Al3 Ca2 In1 Ir2 (space group Cm)
functional: DFT (r2SCAN)
elastic modulus c46: 2.6 GPa

As1 Sb2 Sc4 Te1 (space group P2/m)
functional: DFT (r2SCAN)
elastic modulus c11: 133 GPa
elastic modulus c12: 38.9 GPa
elastic modulus c13: 51.8 GPa
elastic modulus c22: 133 GPa
elastic modulus c23: 51.2 GPa
elastic modulus c33: 122 GPa